Formula  Space group  Theory  Result
CoFeO(AsO4)  #15  r2SCAN  unit cell volume (32 atoms) 376.3 Å³
Sn3Ge3Pb4  #44  PET-OMat-S (machine-learned potential)  unit cell volume 704.9 Å³; number of formula units Z 2
Ni3Pd  #187  PBE  volume of the unit cell (4 atoms) 48.97 Å³; volume per atom 12.24 Å³
Ag2ZnSiS4  Pc  PET-OMAD-S (machine-learned potential)  unit cell volume 323.4 Å³; number of atoms in the cell 16; volume per atom 20.21 Å³
GeC3  #115  PBE  unit cell volume (Z = 1) 35.07 Å³
Mo2IrRh  #123  optPBE-vdW  conventional cell volume (4 atoms) 60.02 Å³
GaAl2As3  #119  PBEsol  cell volume V 275.9 Å³; number of formula units Z 2
Co3Ga2Al  #123  AM05  unit cell volume 68.10 Å³; number of formula units Z 1
La2Ni2Ir  #12  r2SCAN  unit cell volume (10 atoms) 207.3 Å³
La3Nb3Mo7S23  #12  r2SCAN+rVV10  unit cell volume (Z = 4) 2762 Å³
CuFeO2  #92  r2SCAN+U  unit-cell volume 199.0 Å³; number of formula units Z 4
ordered CdAuAs0.5Sb0.5  #156  MACE-MPA-0 (machine-learned potential)  unit cell volume 138.7 Å³; number of atoms in the cell 6; volume per atom 23.12 Å³